| crystal | symmetry | system | theory | remark | result |
|---|---|---|---|---|---|
| Ni(NO3)2·2H2O | P2_1/c | - | r²SCAN+U+rVV10 and HSE06 | - | highest polar LO phonon frequency 3681 cm⁻¹ |
| Li2CuRhF8 | Cmmm | - | r²SCAN+U | - | formation energy per atom -2.28 eV/atom |
| LaCeIr2Ga6 | Amm2 | - | DFT-r2SCAN | - | V/N 19.4 Å3/atom |
| AgCuCdGeSe2S2 | C2 | - | DFT-PBEsol | - | vt (polycrystal) 1.964 km/s; θD from the mean sound velocity 233.8 K |
| PbRhTeO6 | P-31c | - | DFT-r2SCAN | - | paramagnetic Curie temperature θp 109 K |
| NaSmSe2 | R-3m | Se vacancy | DD-RSH-CAM | further charges may be stable; 4f levels left out | charge-state transition level (+2/+1) referenced to the VBM 2.14 eV; charge-state transition level (+2/+1) under the CBM 0.87 eV; charge-state transition level (+1/0) referenced to the VBM 2.81 eV; charge-state transition level (+1/0) under the CBM 0.20 eV |
| BaBiVO5 | P-1 | - | DFT-r2SCAN | - | calculated direct band gap with SOC 3.33 eV |
| SrGe(PO4)2 | C2/m | - | r²SCAN shifted to the HSE06 gap | - | static refractive index n(0) 1.65; optical dielectric constant 2.74; refractive index at 589 nm 1.67; zero-frequency electronic birefringence Δn(0) 0.035; optical anisotropy Δn (589 nm) 0.037; Vd 76 |
| ordered BaTe0.8Se0.2 | Immm | - | r²SCAN+rVV10 | - | main component Vzz of the EFG tensor at Se 2.09 ×10²¹ V/m²; EFG asymmetry parameter η at the Se site 0.96 |
| Ce2Ni2Zn | Immm | - | DFT-r2SCAN | - | resistivity × MFP, worst axis 31.9 ×10⁻¹⁶ Ω m² |
| Y2Sc3GaN6 | Pm | - | DFT-r2SCAN | - | direction-averaged hole mass mh (harmonic mean) 0.440 m_e |
| Fe5Co(10-10) slab | P-3m1 | terminated by 2 Fe, with FeCo beneath | DFT-r2SCAN | - | isotropic surface stress f (tensile positive) 2.3 N/m |
| Nb4V3Mn11(11-22) slab | P-3m1 | - | DFT-r2SCAN | - | specific surface energy 2.20 J m⁻² |
| YRhSb2 | P4/nmm | - | DFT-r2SCAN | - | Y-4d N(EF) per eV per Y atom 0.52; Rh-4d N(EF) per eV per Rh atom 0.79; Sb-5s N(EF) per eV per Sb atom 0.035; Sb-5p N(EF) per eV per Sb atom 0.33 |
| BaGa3 | P6_3/mmc | - | DFT-r2SCAN | - | CIELAB lightness L* 79; CIE 1976 a* coordinate -1; b* value 0.00; C* value in CIELAB color space 1 |
| CoAlO3 | R-3 | - | r²SCAN+U | - | calculated energy band gap 3.12 eV |